Computed values

compound; symmetry; case; method; remark; result
IrRu3 intermetallic; P63/mmc, no. 194; -; PBEsol+DMFT; -; electronic heat capacity coefficient γ 8.352 mJ/(mol K²)
Ti6RuBi2; P-62m; -; r²SCAN; -; "energy above hull 116 meV/atom; cohesive energy 4.57 eV/atom; states at Fermi level 0.71 per eV per atom; unenhanced Sommerfeld coefficient 14.94 mJ/(mol K²); density 7.92 g/cm³; formation energy with spin-orbit coupling -0.219 eV/atom"
Cr4Cu2CN; Pmm2, no. 25; uniaxially strained by +0.75% along [001]; PBEsol+DMFT; doubtful: differences from other cells or methods may come from unequal k-meshes, smearings or other settings; electronic heat capacity coefficient γ 25.352 mJ/(mol K²)
scandium titanium nitride Sc4TiN4; I4/m, no. 87; -; PBEsol+DMFT; -; electronic heat capacity coefficient γ 8.046 mJ/(mol K²)
PtPd3 intermetallic; Cmmm, no. 65; -; PBEsol+DMFT; -; electronic heat capacity coefficient γ 15.628 mJ/(mol K²)
LiCdBi; F-43m; -; PET-OMAD-S (machine-learned potential); -; "lowest optical phonon at the zone centre (negative if imaginary) 111.2 cm⁻¹; mean linear thermal expansion coefficient at 300 K 13.80 10⁻⁶/K; mean Grüneisen parameter at 300 K 1.006; heat capacity at constant pressure at 300 K 72.75 J/(mol K); entropy at 298.15 K 132.54 J/(mol K)"
ScMgB4; Immm; -; r²SCAN; -; "energy above hull 5 meV/atom; cohesive energy 5.62 eV/atom; states at Fermi level 0.17 per eV per atom; unenhanced Sommerfeld coefficient 2.40 mJ/(mol K²); density 3.17 g/cm³"
In2Ga8Al intermetallic; P4/mmm, no. 123; -; r²SCAN; -; "energy above hull 106 meV/atom; cohesive energy 2.72 eV/atom; states at Fermi level 0.40 per eV per atom; unenhanced Sommerfeld coefficient 10.3 mJ/(mol K²); density 6.06 g/cm³"